Simulation summary

monoclinic DyB3O6 (dysprosium metaborate) (C2/c)
functional: r2SCAN+rVV10
D_calc: 5.14 g/cm3
E_compound − E_competing phases: 34 meV per atom

SrLu2GeO6 (P21)
functional: r2SCAN
D_calc: 8.27 g/cm3
E_compound − E_competing phases: 113 meV per atom
E_coh: 6.25 eV atom⁻¹